Simulation summary

[r²SCAN+rVV10] film of Fm-3m Al(111) on R-3m BaTiF₆(11-20) (remark: this method failed a lab check: work of separation): ideal work of separation = 0.417 J m⁻²
[r²SCAN+rVV10] film of R-3m PdCoO₂(01-12) on C2/c Y₂SiO₅(10-1) (remark: this method failed a lab check: work of separation): ideal work of separation = 1.35 J m⁻²
[r²SCAN+rVV10] film of R-3m YOF(0001) on Fdd2 Au₂O₃(100): ideal work of separation = 0.38 J m⁻², shortest interatomic distance across the interface = 2.63 angstrom, interface dipole potential step ΔV = -0.02 eV
[r²SCAN+rVV10] film of P6₃/mmc YCuO₂(10-10) on Cm ScAl₃N₄(010) [wurtzite (11-20)]: ideal work of separation = 1.69 J m⁻², shortest interatomic distance across the interface = 1.76 angstrom, interface dipole potential step ΔV = 0.07 eV
[r²SCAN+rVV10] film of Pnnm Zr₂Se(100) on P6₃/mmc Cr₂AlC(0001): ideal work of separation = 3.10 J m⁻², shortest interatomic distance across the interface = 2.26 angstrom, contact potential across the interface = -0.824 eV
[r²SCAN+rVV10] film of F-43m ZnS(100) on P4/nmm SnO(001): ideal work of separation = 0.556 J m⁻², shortest interatomic distance across the interface = 2.87 angstrom, interface dipole potential step ΔV = 1.03 eV
[r²SCAN+rVV10] film of P-6m2 WN(10-10) on P4mm PbTiO₃(100) (remark: this method failed a lab check: work of separation): ideal work of separation = 1.33 J m⁻²
[r²SCAN+rVV10] film of P-3m1 SrMg₂Bi₂(0001) on C2/c Ta₂O₅(100): ideal work of separation = 0.76 J m⁻², shortest interatomic distance across the interface = 2.04 angstrom
[r²SCAN+rVV10] Fm-3m NaI(100) on F-43m CdTe(100), fit 2: ideal work of separation = 0.402 J m⁻², shortest interatomic distance across the interface = 3.14 angstrom, interface dipole potential step ΔV = -0.827 eV
[r²SCAN+rVV10] Pm-3m NiAl(110) on I-42d CdSiAs2(110) (remark: this method failed a lab check: work of separation): ideal work of separation = 1.52 J m⁻²
[r²SCAN+rVV10] film of Fm-3m Al(110) on P4₂/mnm ZnF₂(100), fit 3 (remark: this method failed a lab check: work of separation): ideal work of separation = 1.03 J m⁻²
[r²SCAN+rVV10] film of Cd(0001) on SrMoO₄(112) (scheelite type) (remark: this method failed a lab check: a work of adhesion's change between two substrates): ideal work of separation = 0.43 J m⁻², adhesion energy W_ad (capped at twice the metal's surface energy) = 0.43 J m⁻², equilibrium contact angle = 94 deg
[r²SCAN+rVV10] film of I4₁/amd WB(001) on Pnma Nb₂C(100): ideal work of separation = 4.42 J m⁻², shortest interatomic distance across the interface = 2.13 angstrom, contact potential across the interface = 1.17 eV
[r²SCAN+rVV10] film of Ni(001) on ZrO₂(111) (baddeleyite structure) (remark: this method failed a lab check: a work of adhesion's change between two substrates): ideal work of separation = 1.65 J m⁻², adhesion energy W_ad (capped at twice the metal's surface energy) = 1.65 J m⁻², equilibrium contact angle = 116 deg; vs measured: Ni on ZrO2: work of adhesion 0.9 J/m² (liquid metal)
[r²SCAN+rVV10] P63/mmc Ti(10-10) on Fm-3m CaS(100) (remark: this method failed a lab check: work of separation): ideal work of separation = 1.42 J m⁻²
[r²SCAN+rVV10] film of I-42d ZnSnSb₂(110) on P6₃/mmc SrCuAs(10-10): ideal work of separation = 0.825 J m⁻², shortest interatomic distance across the interface = 2.45 angstrom, interface dipole potential step ΔV = 0.915 eV
[r²SCAN+rVV10] film of Ia-3 AgSbF₆(110) on F-43m YPtSb(110): ideal work of separation = 2.11 J m⁻², shortest interatomic distance across the interface = 2.14 angstrom, interface dipole potential step ΔV = 2.46 eV
[r²SCAN+rVV10] film of Pnma GeS(100) on P6₃mc CdS(11-20): ideal work of separation = 0.29 J m⁻², shortest interatomic distance across the interface = 2.88 angstrom, interface dipole potential step ΔV = -0.40 eV
[r²SCAN+rVV10] film of Fm-3m Ac(111) on Pnma YF₃(101) (remark: this method failed a lab check: work of separation): ideal work of separation = 0.78 J m⁻²
[r²SCAN+rVV10] film of R-3 CaPtF₆(01-12) on Pnna BiNbO₄(010): ideal work of separation = 0.222 J m⁻², shortest interatomic distance across the interface = 3.07 angstrom, interface dipole potential step ΔV = 0.105 eV
[r²SCAN+rVV10] film of R-3m PdCoO₂(01-12) on R-3c Ni₃C(01-12): ideal work of separation = 2.59 J m⁻², shortest interatomic distance across the interface = 1.84 angstrom, contact potential across the interface = 0.421 eV
[r²SCAN+rVV10] film of Im-3m Cr(110) on Pnma TiSi(110): ideal work of separation = 3.54 J m⁻², shortest interatomic distance across the interface = 2.35 angstrom, contact potential across the interface = 0.682 eV
[r²SCAN+rVV10] film of F-43m InP(111)B on R-3m RbNdSe₂(0001): ideal work of separation = 0.68 J m⁻², shortest interatomic distance across the interface = 2.78 angstrom, interface dipole potential step ΔV = 3.29 eV
[r²SCAN+rVV10] film of Fm-3m SnF₃(110) on P3₁21 Te(10-10): ideal work of separation = 0.26 J m⁻², shortest interatomic distance across the interface = 3.03 angstrom, interface dipole potential step ΔV = 0.40 eV